Simulation summary

According to r2SCAN with HSE06 band edges, Ho on La's site in LaInS3 (space group Pnma) has a ZPL energy for hole capture by the +1 charge state of 0.98 eV and a classical activation energy for non-radiative capture of a hole by the defect with charge +1 of 0.00 eV.